Computed values

We ran r²SCAN+rVV10 on Cu₉Sc₅Se₁₂ (Pm) and found that its unit cell volume is 503.1 Å³, its number of atoms in the cell is 26 and its volume per atom is 19.35 Å³. When ScInAl2As4 (P4/mmm) is calculated with GGA-PBEsol, the unit-cell volume (8 atoms) is 158.9 Å³. When CdZnSSe (P3m1) is calculated with Stillinger-Weber (force field), the unit cell volume is 281.0 Å³ and the number of formula units Z is 3. We ran GGA-PBE on KScHf2O6 (P4/mmm) and found that its unit cell volume (10 atoms) is 134.6 Å³ and its volume per atom is 13.46 Å³. We ran LDA on orthorhombic bismuth metasilicate (Cmc2₁) and found that its unit cell volume is 427.7 Å³, its number of atoms in the cell is 32 and its volume per atom is 13.36 Å³. We ran r²SCAN on ScInN₂ (C2/m) and found that its volume of the unit cell is 192.3 Å³ and its number of formula units Z is 4. We ran r²SCAN+SOC on V2WGe2 (P4/mbm) and found that its volume of the unit cell is 143.0 Å³, its number of atoms in the cell is 10 and its volume per atom is 14.30 Å³. We ran MACE-MPA-0 (machine-learned potential) on GePdO2 (Imma) (remark: doubtful: it relaxed to a cell whose proportions differ from the given one's by over 8%) and found that its unit cell volume (Z = 4) is 227.3 Å³ and its volume per atom is 14.21 Å³. When Y4Ga2N (I4/mmm) is calculated with r²SCAN, the cell volume V is 326.2 Å³ and the number of atoms in the cell is 14. We ran HSE on VTaO₄ (P2/c) and found that its conventional cell volume is 130.5 Å³ and its number of formula units Z is 2. We ran rVV10 on TeOSe (P21/m) and found that its volume of the conventional unit cell (6 atoms) is 127.4 Å³. When bismuth trichloride (Pnma) is calculated with r²SCAN+rVV10, the cell volume (16 atoms) is 415.7 Å³. We ran PET-MAD-S 1.6 (machine-learned potential) on RbTlIn₂I₂Cl₂ (P2/m) and found that its unit cell volume (Z = 1) is 319.2 Å³. When WAlS₄ (Cmmm) is calculated with optB88-vdW, the conventional cell volume is 231.6 Å³, the number of atoms in the cell is 12 and the volume per atom is 19.30 Å³. We ran LDA on manganese aluminum (Pm3̄m) and found that its volume of the unit cell (Z = 1) is 24.02 Å³ and its volume per atom is 12.01 Å³. When corderoite (Hg₃S₂Cl₂) (I2₁3) is calculated with GGA-PBE, the unit-cell volume is 779.2 Å³, the number of formula units Z is 4 and the volume per atom is 27.83 Å³. We ran GGA-PBE on ordered Ga₀.₆Al₀.₄Sb (R3m) and found that its cell volume V (hexagonal axes) is 903.3 Å³ and its number of atoms in the cell is 30. We ran r²SCAN on Cs₃TaNb₂O₆F₆ (Pc) and found that its unit-cell volume (36 atoms) is 609.5 Å³. When FeCoAl₄ (P4/mmm) is calculated with r²SCAN, the volume of the unit cell (Z = 1) is 76.02 Å³ and the volume per atom is 12.67 Å³. When Y15NiGe16O56 (Cm) is calculated with r²SCAN, the conventional cell volume (176 atoms) is 1936 Å³. When Sr₃Cu₂O₆ (I4/mmm) is calculated with r²SCAN, the conventional cell volume (22 atoms) is 293.7 Å³. When MnFePdNi₉ (Amm2) is calculated with PET-OMat-S (machine-learned potential), the volume of the conventional unit cell is 274.3 Å³ and the number of atoms in the cell is 24. We ran optB86b-vdW on CsCl-type caesium auride (Pm3̄m) and found that its cell volume V (2 atoms) is 75.12 Å³ and its volume per atom is 37.56 Å³. When dinickel phosphide (I4/mcm) is calculated with MACE-MPA-0 (machine-learned potential), the volume of the unit cell is 137.5 Å³, the number of atoms in the cell is 12 and the volume per atom is 11.46 Å³. When CdSbO₂I (P2₁/m) is calculated with r²SCAN, the unit cell volume is 210.6 Å³, the number of atoms in the cell is 10 and the volume per atom is 21.06 Å³. When HgGeNAs (P3m1) is calculated with PET-OMat-S (machine-learned potential), the unit cell volume (Z = 1) is 82.79 Å³ and the volume per atom is 20.70 Å³. We ran GGA-PBEsol on BaCa4Zn (P4/mmm) and found that its cell volume V is 222.0 Å³, its number of atoms in the cell is 6 and its volume per atom is 36.99 Å³. We ran GGA-PBEsol on B2 CoAl (Pm-3m) and found that its conventional cell volume (2 atoms) is 22.49 Å³. We ran r²SCAN on Al2HfO5 (Cmcm) and found that its cell volume (32 atoms) is 353.3 Å³ and its volume per atom is 11.04 Å³. When FeGe2SeTe2 (Immm) is calculated with r²SCAN (remark: not the ground state), the unit-cell volume is 283.5 Å³, the number of formula units Z is 2 and the volume per atom is 23.62 Å³. We ran SCAN+rVV10 on Ba₂CaTe₃ (P3̄m1) and found that its unit cell volume is 236.4 Å³ and its number of atoms in the cell is 6. When Fr₂Cs₃NaH₆ (Cm) is calculated with HISS, the cell volume V (24 atoms) is 704.0 Å³ and the volume per atom is 29.33 Å³.